When Si<sub>3</sub>Ge<sub>7</sub> in No. 160 is calculated with GFN1-xTB (tight binding), the cell volume V (hexagonal axes) is 708.6 Å³ and the number of formula units Z is 3.
When In<sub>3</sub>GaSb<sub>2</sub> (indium gallium antimonide) in No. 164 is calculated with rSCAN, the unit cell volume is 156.9 Å³ and the number of formula units Z is 1.
When ordered Hf<sub>0.75</sub>Zr<sub>0.25</sub>O<sub>2</sub> in No. 12 is calculated with DFT-LDA, the volume of the unit cell (24 atoms) is 292.6 Å³.
When Hg<sub>2</sub>MoO<sub>4</sub> (mercury molybdenum oxide) in No. 15 is calculated with HSE06 hybrid DFT, the cell volume V (Z = 4) is 503.7 Å³.